First-principles data

rhombohedral Zr<sub>2</sub>SnP in R3m was studied in DFT (r2SCAN), where its unit-cell volume (hexagonal axes) equals 254.6 Å³ and its number of formula units Z equals 3.
Within r2SCAN+rVV10, tetragonal K<sub>2</sub>CaYbBi<sub>2</sub> in P-4m2 is found to have a unit-cell volume (6 atoms) of 237.8 Å³.
Within hybrid DFT (HSE06), orthorhombic Ba<sub>2</sub>CuS<sub>3</sub> in Immm is found to have a unit-cell volume of 322.3 Å³ and a number of formula units Z of 2.
NaBiTi2O6 in P4mm was studied in hybrid DFT (HSE06), where its unit cell volume (10 atoms) equals 128.7 Å³.
bcc Hf was studied in DFT (r2SCAN), where its conventional cell volume (2 atoms) equals 44.33 Å³.
Within DFT (r2SCAN), hexagonal Ba<sub>2</sub>Sr<sub>3</sub>Ga<sub>5</sub>Sn in P-6m2 is found to have a cell volume of 317.8 Å³ and a number of formula units Z of 1.
Within DFT (r2SCAN), Ca16Mg3Sn13 in Amm2 is found to have a unit cell volume of 1829 Å³ and a number of formula units Z of 2.
monoclinic OsAsP in P2/m was studied in DFT (r2SCAN), where its unit-cell volume (Z = 2) equals 95.58 Å³.